DFT results

ScZrTe4I [Pmm2] / r2SCAN+rVV10 / localized surface plasmon resonance quality factor −ε1/ε2 at 633 nm: 0.00 / reflectance R at λ = 633 nm: 33 % / polarised reflectance contrast ΔR at 633 nm: 9 points
Ti₂Bi₂S₅ [#164] / r2SCAN+D4 / localized surface plasmon resonance quality factor −ε1/ε2 at 633 nm: 0.00 / reflectance R at λ = 633 nm: 49 % / flat-surface solar absorptance: 46 % / visible light transmittance of a film 10 nm thick: 27 %